{"compound": "orthorhombic CuNiGe", "space_group": "Amm2, #38", "method": "DFT-PBEsol", "average DOS within approximately ±0.2 eV of the Fermi level [states/eV per atom]": 0.534, "VRH shear modulus G [GPa]": 49.56, "E_Hill [GPa]": 132.9, "νH": 0.341, "longitudinal wave velocity of the polycrystalline aggregate [km s⁻¹]": 5.122, "transverse sound velocity vt of the polycrystalline aggregate [km s⁻¹]": 2.514}
{"compound": "monoclinic TiMnO₄", "space_group": "P2₁/c, #14", "method": "r2SCAN+U shifted to the HSE06 gap", "calculated excess of the optical onset over the energy gap [eV]": 0.55, "photon energy hν at the 10 per micron onset of direct absorption [eV]": 3.07, "α at 589 nm (direct transitions only) [per μm]": 0.00, "ideal PCE at 0.5 μm absorber thickness (direct transitions only) [%]": 5.8}
{"compound": "ZrRuTe", "space_group": "F-43m", "system": "at 300 K", "method": "DFT (r2SCAN)", "median free path ℓ of the phonons that carry heat [nm]": 54, "median group velocity vg of the heat carriers [km s⁻¹]": 2.7, "median heat-carrier lifetime [ps]": 15}
{"compound": "SrH4O2Cl2", "space_group": "C2/m", "measured": "SrH4O2Cl2 (C2/c): formation enthalpy -1438 kJ/mol (298 K)", "method": "DFT (r2SCAN)", "formation energy [eV/atom]": -1.63}
{"compound": "rhombohedral MnAuS₂", "space_group": "R-3m, #166", "method": "DFT-PBEsol", "lowest optical phonon frequency at Γ (imaginary shown as negative) [cm-1]": 87.98}
{"compound": "InGaN₂(100) [Pmc2₁] [wurtzite (11-20)]/calcium chromate (110) [I4₁/amd] junction", "method": "r2SCAN+rVV10 with HSE06 band edges", "valence band lineup (InGaN₂ measured from CaCrO₄) [eV]": 2.72, "conduction band lineup (InGaN₂ measured from CaCrO₄) [eV]": 0.757}
{"compound": "tetragonal Ni₂ZrSi₂", "space_group": "I4/mmm, #139", "method": "AM05", "average DOS within approximately ±0.4 eV of the Fermi level [states/eV per atom]": 0.611}
{"compound": "monoclinic HoNd₂Cs₃Te₆", "space_group": "C2/m, #12", "method": "r2SCAN+rVV10", "mean Cs Bader volume [Å^3]": 40.2, "mean Nd Bader volume [Å^3]": 21.7, "mean Ho Bader volume [Å^3]": 17.8, "mean Te Bader volume [Å^3]": 50.0}
{"compound": "ZrTa3B4", "space_group": "Pmm2", "method": "DFT (r2SCAN)", "average interband ε₂ between 800 and 2500 nm": 29}
{"compound": "monoclinic CrAlNa₂O₄", "space_group": "P2/m, #10", "method": "hybrid DFT (HSE06)", "calculated band-gap energy [eV]": 5.17}
{"compound": "monoclinic Ga₂CaBa₂As₄", "space_group": "C2/m, #12", "system": "n-type carriers", "method": "HSE06 + spin-orbit coupling", "(S²σ/τ)_max at T = 300 K subject to abs(S) ≥ 100 μV/K [×10¹⁰ W/(m K² s)]": 10}
{"compound": "triclinic Li₂Rb₂SiO₄", "space_group": "P-1, #2", "system": "Si-on-Li antisite (SiLi), 2i site at (0.43, 0.19, 0.44)", "method": "hybrid DFT (HSE06)", "ε(+1/+3) − Ev [eV]": 2.52, "Ec − ε(+1/+3) [eV]": 3.21}